DFT results

* Mg2Cd2S2TeSe (P4/mmm): r2SCAN meta-GGA cell volume V 177.0 Å³, number of atoms in the cell 8, volume per atom 22.13 Å³
* tetragonal NOTi4 (I41md, no. 109): SevenNet-0 (machine-learned potential) cell volume V 298.9 Å³, number of atoms in the cell 24
* cubic Li2MgTl (Fm-3m, no. 225): DFT (PBEsol) cell volume V (16 atoms) 295.5 Å³
* hexagonal Ni2SbZr (P63/mmc, no. 194): PET-OMat-S (machine-learned potential) cell volume V 128.7 Å³, number of atoms in the cell 8
* Li2AuSn (F-43m): r2SCAN meta-GGA cell volume V (16 atoms) 271.8 Å³
* orthorhombic Co2Hf3Zr (Pmc21, no. 26): DFT (PBEsol) cell volume V 211.6 Å³, number of formula units Z 2
* Co3O4 (Fd-3m): r²SCAN+U cell volume V (Z = 8) 528.6 Å³
* ScSbO4 (P21/c): r2SCAN meta-GGA cell volume V 141.9 Å³, number of formula units Z 2, volume per atom 11.82 Å³
* monoclinic CoFe2Ge (C2/m, no. 12): r²SCAN+rVV10 cell volume V 96.63 Å³, number of atoms in the cell 8
* tetragonal potassium dichloroargentate (P-4m2, no. 115): DFT (PBEsol) cell volume V 104.0 Å³, number of formula units Z 1
* zincblende zinc(II) sulfide: r2SCAN meta-GGA cell volume V (8 atoms) 156.6 Å³
* cubic CsHgMoS4 (F-43m, no. 216): DFT (PBEsol) cell volume V (28 atoms) 1325 Å³, volume per atom 47.33 Å³